DFT results

We ran r²SCAN on SrCa2LaCo [P4/mmm] and found that its width of hyperbolic range is 0.00 eV and its mean interband ε2 from 800 to 2500 nm is 25. When Sc2MgRh4Zn [R-3m, no. 166] is calculated with r²SCAN, the states at the Fermi level is 0.41 per eV per atom. When Ba3CaSi2 [Ibam, no. 72] is calculated with r²SCAN, the rms displacement at 298 K (Si, a) is 0.126 Å, the rms displacement at 298 K (Si, b) is 0.116 Å and the rms displacement at 298 K (Si, c) is 0.132 Å. When FeSbO4 (iron(III) antimonate) [Cmmm, no. 65] (300 K) is calculated with r2SCAN+U, the lattice thermal conductivity is 29 W/(m K), the isotopically pure lattice thermal conductivity is 30 W/(m K), the lattice thermal conductivity in 100 nm grains is 17 W/(m K), the lattice thermal diffusivity is 11 mm²/s, the isochoric heat capacity is 2.74 MJ/(m³ K) and the heat capacity weighted anharmonic linewidth percent of frequency is 0.98. We ran r2SCANh on Zn2Cd3SSe4 [Imm2, no. 44] and found that its volume is 25.5 Å³/atom. We ran PBEsol on Rb3Cl2Br [P-3m1] and found that its bulk modulus is 16 GPa. When a (010)-oriented surface of MgLa2Co2 [C2/m, no. 12] (thickness t = 11.4 Å) is calculated with r²SCAN, the mean distance to the nearest neighbour is 2.498 Å, the distance between the film's outermost nuclei is 9.415 Å and the shortest distance between two atoms is 2.190 Å. We ran r²SCAN on Zr2TiAu [Ama2, no. 40] and found that its plasma frequency is 2.57 eV, its rms Fermi velocity is 2.31 ×10⁵ m/s, its resistivity times mean free path is 18.7 ×10⁻¹⁶ Ω m², its lowest plasma frequency is 2.36 eV, its highest plasma frequency is 2.68 eV and its resistivity times mean free path along best axis is 17.4 ×10⁻¹⁶ Ω m². When MgAl2TiO6 [R3, no. 146] is calculated with r²SCAN, the hole mass (in the ab plane) is 2.6 m_e and the hole mass (along c) is 7.9 m_e. We ran r2SCAN+rVV10 on Sr3Sn2N2 [P21/m, no. 11] and found that its mean interband ε2 from 800 to 2500 nm is 2.1. We ran r²SCAN on RuAsSe [P21/c, no. 14] and found that its bulk over shear modulus is 1.47, its longitudinal sound speed is 5.97 km/s, its transverse sound speed is 3.57 km/s, its mean sound speed is 3.95 km/s, its Debye temperature is 451 K and its minimum lattice thermal conductivity is 1.1 W/(m K). When a N atom occupying an O lattice site (N_O) in HgCdO2 [C2/m, no. 12] is calculated with r2SCAN with HSE06 band edges (remark: The perfect crystal gains by a distortion that a defect or a carrier set off in another calculation, so it is probably unstable at 0 K, and these numbers are for the undistorted form), the zero phonon line (hole capture at charge -1) is 1.62 eV, the relaxation energy (hole capture at charge -1) is 0.32 eV, the mean phonon energy (hole capture at charge -1) is 37 meV and the emission peak if radiative (hole capture at charge -1) is 1.30 eV. When NaLuRuH6 [F-43m, no. 216] is calculated with r²SCAN, the mean Bader basin volume (Na) is 7.7 Å³, the mean Bader basin volume (Lu) is 14.0 Å³, the mean Bader basin volume (Ru) is 16.4 Å³ and the mean Bader basin volume (H) is 7.2 Å³. When Ba2AgAu4Si3 [P-4m2, no. 115] is calculated with r²SCAN, the permittivity at 633 nm (ε1) is 0.14 and the permittivity at 633 nm (ε2) is 17. We ran r²SCAN on PdAgZn3 [P21/m, no. 11] and found that its width of hyperbolic range is 0.00 eV and its mean interband ε2 from 800 to 2500 nm is 29. We ran r2SCAN+D3(BJ) on ZrVInC [P-3m1, no. 164] and found that its volume is 15.7 Å³/atom. We ran PBEsol with spin–orbit coupling on Ta4Nb4Ru [I4/mmm] and found that its superconducting gap is 0.44 meV, its gap spread is 37 %, its London penetration depth is 45 nm, its coherence length is 140 nm, its Sommerfeld coefficient with phonon enhancement is 33 mJ/(K² mol of formula units) and its states of both spins at Fermi level is 0.96 per eV per atom. We ran r²SCAN on SrAu4In4 [P42/nmc, no. 137] and found that its colour CIELAB (L*) is 86, its colour CIELAB (a*) is 1, its colour CIELAB (b*) is 1 and its colour CIELAB (C*) is 1. When Sc6AsSe5 [C2/m] is calculated with r²SCAN, the absorption of a small sphere in water (400 to 700 nm) is 23 μm²/μm³ and the absorption of a small sphere in water (700 to 1350 nm) is 18 μm²/μm³. When LiSiAsO5 [P321, no. 150] is calculated with r²SCAN, the density is 3.69 g/cm³, the energy above competing phases is 127 meV/atom and the cohesive energy is 4.99 eV/atom. When CsPdGaF6 [P312, no. 149] is calculated with r²SCAN, the mean Bader charge (Cs) is 0.96 e, the mean Bader charge (Pd) is 1.31 e, the mean Bader charge (Ga) is 2.18 e and the mean Bader charge (F) is -0.74 e. We ran r2SCAN+rVV10 on anti-Ruddlesden-Popper Ba4Sb2O [I4/mmm] and found that its percent change of axes for 1 percent of volume (a) is 0.31 and its percent change of axes for 1 percent of volume (c) is 0.39. We ran r2SCAN and HSE06 on EuAl3(BO3)4 (europium aluminum borate) [C2, no. 5] and found that its largest longitudinal e is 1.50 C/m², its largest longitudinal d is 11.8 pC/N, its largest shear d is 41.6 pC/N, its size of hydrostatic d is 0.0 pC/N, its largest longitudinal g is 95.5 mV m/N and its largest thickness coupling k2 is 5.1 %. When I-copper(I) tetrathiomolybdate [I-42m, no. 121] is calculated with an optimally tuned hybrid (PBE-based, with a spin-orbit correction), the calculated excess of the least direct gap over the band gap, by the optimally tuned hybrid is 0.36 eV.